First-principles data

When Sc$_{2}$Ag$_{4}$Zn$_{5}$ (space group Fmmm) is calculated with r2SCAN, the spectral width of the hyperbolic regime is 0.00 eV and the average interband dielectric loss factor ε″ over the 800–2500 nm band is 42.